First-principles data

Formula; Symmetry; Case; Theory; Remark; Result
C8H16O5Sn; C2/c; -; r2SCAN+rVV10 shifted to the HSE06 gap; -; "refractive index at 589 nm (along b) 1.60; refractive index at 589 nm (nearly perpendicular to the bc plane) 1.62; refractive index at 589 nm (at 5° from c) 1.70"
P-6m2 ZrTe(11-20) on R-3m AgInO2(11-20); -; -; r2SCAN+rVV10; -; "shortest distance across 1.88 Å; interface dipole -0.44 eV"
As₂Se₃ (arsenic triselenide); P3̄m1; two-dimensional (2D) nanosheet, 2 layers; r2SCAN+D3(BJ); -; mean electron effective mass 0.11 m_e
NbCo3Al2; P4/mmm; -; r²SCAN; -; formation energy -0.37 eV/atom
Au1 Ir4 Lu1; F4̄3m; -; r2SCAN+rVV10; -; density of states within about 0.2 eV of the Fermi level 1.012 states/eV per atom
Co3 Pd5; P4/mmm; +3% biaxial strain in the (001) plane, other dimensions held; LDA; -; net magnetic moment 0.93 μB/atom
Ga1 In1 S3; Cmc2₁; Ga vacancy defect (Vac_Ga); r2SCAN+rVV10 with HSE06 band edges; further charges may be stable; "zero phonon line (electron capture at charge 0) 1.47 eV; relaxation energy (electron capture at charge 0) 0.43 eV; mean phonon energy (electron capture at charge 0) 29 meV; lower bound on the Huang Rhys factor (electron capture at charge 0) 14.5; emission peak if radiative (electron capture at charge 0) 1.04 eV"
Na₂SO₃ (sodium sulfite); P3̄; -; r²SCAN; -; "electron Frohlich coupling 5.26; electron polaron binding 268 meV; electron polaron mass 6.5 m_e; hole Frohlich coupling 9.77; mean longitudinal polar phonon 47 meV"
Al1 Ca1 Ga1 S2 Se2; P2₁; -; PET-OMat-S (machine-learned potential); -; formation energy -1.12 eV/atom
Al1 Lu1 O6 Y2; R3̄; +2% biaxial strain in the (10-10) plane; r²SCAN; -; "lowest optical phonon at the zone centre (negative if imaginary) 130.2 cm⁻¹; mean electronic relative permittivity 3.944; long-wavelength refractive index (mean over directions) 1.986"
Ba1 O7 Ta2 Tl2; I4/mmm; -; r²SCAN; -; "field gradient Vzz (Ta) -10.2 ×10²¹ V/m²; field gradient's asymmetry (Ta) 0.00; quadrupole coupling size (Ta) 781 MHz; highest NQR line (Ta) 167 MHz"
CrOF3; P41; -; r2SCAN+U shifted to the HSE06 gap; -; "refractive index at 589 nm (across c) 1.88; refractive index at 589 nm (along c) 1.86"
RuWO4; I41md; -; r2SCAN+D3(BJ); -; formation energy -1.78 eV/atom
Pm-3m VTc(110) on P42/mnm GeO2(100); -; -; r2SCAN+rVV10; this method failed a lab check: work of separation; work of separation 4.15 J/m²
K2MgBrClI2; Immm; -; HSE06; -; calculated smallest direct gap 4.552 eV
Br6 Pd1 Sr1; R3̄m; -; PET-MAD-S 1.6 (machine-learned potential); -; bulk modulus 8 GPa
As2 Bi3 Sc6 Te1; C2/m; -; r²SCAN; -; "electrons per atom (filled shells, Sc 3d) 1.8; band centre from the Fermi level (filled shells, Sc 3d) -2.57 eV; electrons per atom (filled shells, Bi 6s) 1.7; band centre from the Fermi level (filled shells, Bi 6s) -11.16 eV; electrons per atom (filled shells, Bi 6p) 4.0; band centre from the Fermi level (filled shells, Bi 6p) -2.62 eV"
Bi1 Se3 Si1; R3̄; -; r2SCAN+rVV10; -; "rms displacement along one axis at 0 K (Bi) 0.039 Å; rms displacement along one axis at 0 K (Si) 0.050 Å; rms displacement along one axis at 0 K (Se) 0.046 Å"
Fe5 Ga4 Mn1; P4/mmm; -; HISS; doubtful: it relaxed to a cell whose proportions differ from the given one's by over 8%; net magnetic moment 1.88 μB/atom
BaLa4Si3O13; P63; -; r²SCAN; -; energy to give off solid SiO2 1.40 eV per formula unit of SiO₂
C4 Hf2 Nb1 W1; R3̄m; copper dissolved at low concentration; r²SCAN; -; "heat of solution of Cu 3.07 eV; heat of solution of Cu at saturation 3.07 eV; change of volume by one atom of Cu 8.5 Å³; excess of the heat at saturation over that from the element 0.00 eV"
Ag1 Mn1 O6 Te1; P3̄1c; -; r²SCAN; -; "field gradient Vzz (Te) 5.20 ×10²¹ V/m²; field gradient's asymmetry (Te) 0.00; field gradient Vzz (O) -11.1 ×10²¹ V/m²; field gradient's asymmetry (O) 0.50; quadrupole coupling size (O) 6.86 MHz; highest NQR line (O) 1.97 MHz"
Ag1 Ca2 In5 Pd2; P4/mbm; -; r²SCAN; -; "interband ε2 (0.5 eV) 102; interband ε2 (0.75 eV) 65; interband ε2 (1 eV) 37; interband ε2 (1.25 eV) 27; interband ε2 (1.5 eV) 20; interband ε2 (2 eV) 14"
Ge1 O8 Zr3; I4̄2m; -; Boltzmann equation in r2SCAN; -; "share of the lattice thermal conductivity that is tunnelling between modes at 300 K by the Boltzmann equation in r2SCAN 11.00 %; ratio of the best direction's lattice thermal conductivity to the worst's at 300 K by the Boltzmann equation in r2SCAN 1.27; lattice thermal conductivity in its worst direction at 300 K by the Boltzmann equation in r2SCAN 3.82 W/(m K); mean width of the phonons, as a share of their frequency, in r2SCAN at 300 K 2.3 %; mean lattice thermal conductivity at 300 K by the Boltzmann equation in r2SCAN 4.52 W/(m K)"